Calculated properties

r2SCAN+U+rVV10 predicts that Fe3LiK4Cl14 [C2/m] has a magnetic moment of 0.00 Bohr magnetons per atom.

r2SCAN gives YSi4 [P-3m1] a magnetic moment of 0.00 Bohr magnetons per atom.